Simulation summary

Crystal, Symmetry, System, experimental value, Theory, Remark, Result
(011) CuPtY surface, Cmcm, -, -, r²SCAN, -, work function φ 3.38 eV
R-3m CuGaO2(01-12) covered by F-43m InAs(110), -, -, -, r2SCAN+rVV10, -, work per unit area to separate the interface into two free surfaces 0.876 J/m^2; shortest nearest-neighbour distance across the interface 2.34 Å; interface dipole potential -0.0923 eV
LiSr2NSe, P4/mmm, -, -, PET-OMAD-S (machine-learned potential), -, compression modulus 57 GPa
F-43m GaAs(110) contacted by Fm-3m ScSb(100), -, -, -, r2SCAN+rVV10 with HSE06 band edges, this method failed a lab check: a barrier's change between two metals on one substrate, φBn 0.93 eV; φBp 0.37 eV
Pt2TaScCa, I-4m2, -, -, PET-MAD-S 1.6 (machine-learned potential), -, softest optical mode frequency at q = 0 (negative if unstable) 108.0 cm⁻¹
CeCr4Al8, I4/mmm, -, -, r²SCAN, "metallic, and in good metals electrons carry most of the heat", K/G 1.07; longitudinal speed of sound 6.81 km s⁻¹; shear wave velocity 4.39 km s⁻¹; average acoustic velocity 4.82 km s⁻¹; TD 563 K; theoretical minimum κL 1.3 W/m·K
Zn3AuNi2Zr3, P-62m, -, -, r²SCAN, -, magnitude of the Ni quadrupole coupling constant 27.0 MHz; highest-frequency Ni NQR line 13.5 MHz; electric field gradient Vzz at Zn -2.74 ×10²¹ V/m²; (Vxx − Vyy)/Vzz at the Zn site 0.84; magnitude of the Zn quadrupole coupling constant 8.09 MHz; highest-frequency Zn NQR line 2.20 MHz
LaRh2 on top of AlGaN2(10-10), -, -, -, r2SCAN with HSE06 band edges, this method failed its lab check, φBn 2.55 eV; φBp 1.63 eV
Ac4Se3SCl4, P-43m, -, -, LAK, doubtful: it includes the strain energy of another functional's geometry, ΔHf -2.65 eV atom⁻¹
Ga7Co2Mg3, C2/c, -, -, r²SCAN, -, electric field gradient Vzz at Co -1.09 ×10²¹ V/m²; (Vxx − Vyy)/Vzz at the Co site 0.47; magnitude of the Co quadrupole coupling constant 11.0 MHz; highest-frequency Co NQR line 2.31 MHz
R-3c InBO3(10-11) deposited on Pnma SrCaSn(100), -, -, -, r2SCAN+rVV10 with HSE06 band edges, -, VBO (InBO3 relative to SrCaSn) -3.98 eV; CBO (InBO3 relative to SrCaSn) 0.16 eV
Rb2AuI5, I4mm, -, -, r2SCAN+rVV10, -, calculated Eg^dir 0.67 eV; bandgap calculated with spin–orbit coupling (SOC) 0.44 eV
SrS2, I4/mcm, -, -, r²SCAN, -, u_rms of Sr along c at 298 K 0.091 Å; rms displacement of Sr perpendicular to c at 298 K 0.100 Å; u_rms of S along c at 298 K 0.105 Å; rms displacement of S perpendicular to c at 298 K 0.099 Å
La4ScMg, P4/mmm, -, -, r²SCAN, -, calculated VBM–CBM gap 0.00 eV
InAg2KCl6, R-3, -, -, PBEsol, doubtful, directional harmonic mean hole mass ⟨1/mh*⟩⁻¹ 3.849 m_0
TiGeO4, I-4m2, -, -, r²SCAN, -, compression modulus 204 GPa
HfZrMo4, F-43m, on the lattice of HfZrCo4, -, PBEsol, -, softest optical mode frequency at q = 0 (negative if unstable) 148.9 cm⁻¹
TlNa2PO4, I-42m, -, -, SevenNet-l3i5 (machine-learned potential), -, compression modulus 48 GPa
SnO, P4/nmm, "Mn migration by the interstitial mechanism, tetragonal, charge +2, unpaired electrons: 5", -, r²SCAN, -, "E_mig within the (0 0 1) plane 0.45 eV; Em (3D, upper bound) 0.96 eV"
W3HfCs2O12, C2, -, -, r2SCAN shifted to the HSE06 gap, -, long-wavelength limit of the optical refractive index n∞ 2.04; high-frequency relative permittivity 4.15; real refractive index (589 nm) 2.10; zero-frequency electronic birefringence Δn(0) 0.091; Δn(589 nm) 0.102; Abbe number Vd 25
Sr2AlRuO6, R-3m, -, -, r²SCAN, -, pressure coefficient of the band gap dE_g/dP -11.7 meV/GPa; calculated band gap volume deformation potential 1.68 eV; calculated direct-gap volume deformation potential aV 1.29 eV; fractional change in magnetic moment per fractional change in volume 0.19; bulk modulus (K) 144 GPa
InBiTe2, R3m, -, -, HSE06 + SOC, -, intrinsic electrical conductivity in the a direction divided by the relaxation time at 600 K 9.4 ×10¹⁸ per Ω m s; intrinsic electrical conductivity in the a direction divided by the relaxation time at 900 K 16 ×10¹⁸ per Ω m s; relaxation-time-normalized electrical conductivity of the undoped crystal parallel to the c axis at 300 K 9.2 ×10¹⁸ per Ω m s; relaxation-time-normalized electrical conductivity of the undoped crystal parallel to the c axis at 600 K 15 ×10¹⁸ per Ω m s; relaxation-time-normalized electrical conductivity of the undoped crystal parallel to the c axis at 900 K 26 ×10¹⁸ per Ω m s
α-GeSe, -, point defect Ga_Ge, -, HSE06, further charges may be stable, transition level ε(−1/+1) measured from the VBM 0.46 eV; transition level ε(−1/+1) measured down from the CBM 0.90 eV
WAlO4, P21/c, -, -, r2SCAN+U, -, K/G 1.87; longitudinal speed of sound 7.45 km s⁻¹; shear wave velocity 4.16 km s⁻¹; average acoustic velocity 4.63 km s⁻¹; TD 637 K; theoretical minimum κL 1.9 W/m·K
(10-12) GaMg15Ca7LiO24 surface, P3m1, -, -, r²SCAN, -, specific surface energy 0.82 J/m^2
Fe3Na5F14, P21/c, -, Fe3Na5F14 (chiolite): saturation moment per atom 0.226 μB (4.2 K), r2SCAN+U, -, magnetic moment per atom 0.23 Bohr magnetons per atom
paraelectric Ta2Bi2SrO9, I4/mmm, -, "Ta2Bi2SrO9 (Cmc21): refractive index 2.25 (film, at 1064 nm), electronic permittivity 5.3", r2SCAN shifted to the HSE06 gap + SOC, -, long-wavelength limit of the optical refractive index n∞ 2.28; high-frequency relative permittivity 5.18; real refractive index (589 nm) 2.36; zero-frequency electronic birefringence Δn(0) 0.067; Δn(589 nm) 0.075; Abbe number Vd 21
CsGa3Se2O6F6, P63mc, -, -, r²SCAN, -, magnitude of the Ga quadrupole coupling constant 31.8 MHz; highest-frequency Ga NQR line 15.9 MHz
Y3Zr3FeSb2, P-62m, statistically disordered mixed crystal, -, r2SCAN+rVV10, "The cell didn't keep the structure that is given, since the atoms of one kind of site moved 0.24 Å together, so its values are those of a distorted form", mean abs. μ_spin in Y spheres 0.10 Bohr magnetons; mean abs. μ_spin in Zr spheres 0.16 Bohr magnetons; mean abs. μ_spin in Fe spheres 2.22 Bohr magnetons
ScBaSi, P4/nmm, -, -, r²SCAN, -, Curie temperature TC 204 K; mean-field ordering temperature 353 K; paramagnetic Curie–Weiss temperature 353 K; magnon bandwidth 416 meV
ZnCuTiMg, F-43m, under an applied pressure of 20 GPa, -, PET-OMat-S (machine-learned potential), -, softest optical mode frequency at q = 0 (negative if unstable) 167.9 cm⁻¹
Pt3Rb4S5, R-3, temperature: 300, -, Boltzmann equation in r2SCAN, -, "isotropic average of the lattice thermal conductivity tensor at 300 K (Boltzmann transport, r2SCAN meta-GGA) 0.47 W/m·K; smallest eigenvalue of the κL tensor at 300 K (r2SCAN-BTE) 0.25 W/m·K; κL,max/κL,min at 300 K (r2SCAN, BTE) 2.33; mean phonon Γ/ω (r2SCAN, 300 K) 2.7 %; proportion of the phonon thermal conductivity due to interband tunnelling at 300 K in r2SCAN 30 %"